Within r²SCAN+rVV10 with HSE06 band edges, Cmcm Al2TiO5(010) on R3m InSe(0001) is found to have a valence offset (film less substrate) of -3.37 eV and a conduction offset (film less substrate) of 0.23 eV. AlInAs<sub>2</sub>(001) [P-4m2] [zincblende (100)] on RbNdO<sub>2</sub>(10-14) [R-3m] was studied in r²SCAN+rVV10 with HSE06 band edges (remark: 4f levels left out), where its valence offset (film less substrate) equals 1.59 eV and its conduction offset (film less substrate) equals -1.80 eV. Within r²SCAN+rVV10 with HSE06 band edges, P-3m1 CaMg2Sb2(0001) on C2/m CuNbO3(021) is found to have a valence offset (film less substrate) of 2.00 eV and a conduction offset (film less substrate) of 0.930 eV. CaCrO<sub>4</sub>(101) [I4<sub>1</sub>/amd] on Ga<sub>2</sub>O<sub>3</sub>(100) [C2/m] was studied in r²SCAN+rVV10 with HSE06 band edges, where its valence offset (film less substrate) equals 0.165 eV and its conduction offset (film less substrate) equals -0.443 eV. Within r²SCAN+rVV10 with HSE06 band edges, SiO<sub>2</sub>(100) [I-42d] on GeTe(11-20) [R3m] is found to have a valence offset (film less substrate) of -4.73 eV and a conduction offset (film less substrate) of 2.39 eV. an YF3 (101) (Pnma)/Ag2BaSnSe4 (001) (I222) junction was studied in r²SCAN+rVV10 with HSE06 band edges, where its valence offset (film less substrate) equals -6.62 eV and its conduction offset (film less substrate) equals 2.83 eV. Within r²SCAN+rVV10 with HSE06 band edges, R-3m RbLaO2(10-14) on Pnnm CaCl2(110) is found to have a valence offset (film less substrate) of 3.17 eV and a conduction offset (film less substrate) of 0.875 eV. LiO(0001) [P6<sub>3</sub>/mmc] on CuInS<sub>2</sub>(101) [I-42d] was studied in r²SCAN+rVV10 with HSE06 band edges, where its valence offset (film less substrate) equals -0.340 eV and its conduction offset (film less substrate) equals 2.83 eV. K<sub>3</sub>As(10-10) [P6<sub>3</sub>/mmc] on SrMg<sub>2</sub>As<sub>2</sub>(0001) [P-3m1] was studied in r²SCAN+rVV10 with HSE06 band edges, where its valence offset (film less substrate) equals 0.58 eV and its conduction offset (film less substrate) equals -0.55 eV. Within r²SCAN+rVV10 with HSE06 band edges, AlAs(110) [F-43m] on MoS<sub>2</sub>(0001) [P6<sub>3</sub>/mmc] is found to have a valence offset (film less substrate) of -0.05 eV and a conduction offset (film less substrate) of 0.49 eV. Within HSE06, InGaSb<sub>2</sub>(100) [P-4m2] [zincblende (110)] on CdZnTe<sub>2</sub>(112) [P-4m2] [zincblende (110)], coincidence cell 4 (remark: not checked against measurements) is found to have a valence offset (film less substrate) of 0.79 eV and a conduction offset (film less substrate) of -0.63 eV. Within r²SCAN+rVV10 with HSE06 band edges, CdBr<sub>2</sub>(0001) [P6<sub>3</sub>mc] [4H polytype] on HfO<sub>2</sub>(111) [Fm-3m] is found to have a valence offset (film less substrate) of -0.13 eV and a conduction offset (film less substrate) of -1.67 eV. AlSb(111)B [F-43m] on BaAl<sub>2</sub>O<sub>4</sub>(0001) [P6<sub>3</sub>22] was studied in r²SCAN+rVV10 with HSE06 band edges, where its valence offset (film less substrate) equals 3.51 eV and its conduction offset (film less substrate) equals -0.571 eV. HfSe<sub>3</sub>(101) [P2<sub>1</sub>/m] on GaAs(100) [F-43m] was studied in r²SCAN+rVV10 with HSE06 band edges, where its valence offset (film less substrate) equals 0.0729 eV and its conduction offset (film less substrate) equals -0.406 eV. Within r²SCAN+rVV10 with HSE06 band edges, LiBr(110) [Fm-3m] on HfO<sub>2</sub>(10-1) [P2<sub>1</sub>/c], coincidence cell 2 is found to have a valence offset (film less substrate) of 0.982 eV and a conduction offset (film less substrate) of 1.45 eV. P42/mnm CoF2(100) on P41212 TeO2(100) was studied in r²SCAN+rVV10 with HSE06 band edges, where its valence offset (film less substrate) equals -0.480 eV and its conduction offset (film less substrate) equals 0.361 eV. Within r²SCAN+rVV10 with HSE06 band edges, CsPbBr<sub>3</sub>(110) [Pm-3m] on NbRuSb(110) [F-43m] is found to have a valence offset (film less substrate) of -0.105 eV and a conduction offset (film less substrate) of -0.0759 eV. ZrS<sub>3</sub>(001) [P2<sub>1</sub>/m] on LiOH(001) [P4/nmm] was studied in r²SCAN+rVV10 with HSE06 band edges, where its valence offset (film less substrate) equals -0.226 eV and its conduction offset (film less substrate) equals -4.45 eV. CdSnP<sub>2</sub>(110) [I-42d] on CuAlTe<sub>2</sub>(110) [I-42d] was studied in r²SCAN+rVV10 with dielectric-dependent hybrid r²SCAN band edges (remark: not checked against measurements), where its valence offset (film less substrate) equals -0.31 eV and its conduction offset (film less substrate) equals -1.26 eV. Within r²SCAN+rVV10 with HSE06 band edges, GaAs(100) [F-43m] on AlInN<sub>2</sub>(100) [Pmc2<sub>1</sub>] [wurtzite (11-20)] is found to have a valence offset (film less substrate) of 1.03 eV and a conduction offset (film less substrate) of -0.18 eV. Within r²SCAN+rVV10 with HSE06 band edges, CaF<sub>2</sub>(110) [Fm-3m] on SiO<sub>2</sub>(10-10) [P3<sub>2</sub>21] is found to have a valence offset (film less substrate) of -1.92 eV and a conduction offset (film less substrate) of -0.30 eV. Within r²SCAN+rVV10 with HSE06 band edges, LiB<sub>3</sub>O<sub>5</sub>(210) [Pna2<sub>1</sub>] on SiO<sub>2</sub>(101) [P4<sub>1</sub>2<sub>1</sub>2] is found to have a valence offset (film less substrate) of -0.12 eV and a conduction offset (film less substrate) of 0.75 eV. Within r²SCAN+rVV10 with HSE06 band edges, Ba<sub>3</sub>GeO(010) [Pnma] on Nd<sub>2</sub>O<sub>2</sub>S(01-11) [P-3m1] (remark: 4f levels left out) is found to have a valence offset (film less substrate) of 3.16 eV and a conduction offset (film less substrate) of -0.16 eV. As measured, the interface of CdTe with CdS has a valence band offset of 0.94 eV (in size) and a conduction band offset of 0.03 eV (CdTe's edge is the higher, approximate, actual solar-cell interface). Within r²SCAN+rVV10 with HSE06 band edges, CdTe(110) [F-43m] on CdS(11-20) [P6<sub>3</sub>mc] is found to have a valence offset (film less substrate) of 1.10 eV and a conduction offset (film less substrate) of 0.20 eV.